Calculated properties

Compound & Symmetry & Theory & Absolute local spin moment on Fe including SOC [μ_B] \\
\hline
Ba2FePaS5 & Cmc21 & r²SCAN+rVV10 & 3.01 \\